Crystal; Symmetry; Method; Result
Cu2NF; P-4m2; PBE; "cell volume V 48.46 Å³; number of formula units Z 1"
ruthenium silver oxide (RuAgO4); I41/a; PBEsol; cell volume V (Z = 4) 299.9 Å³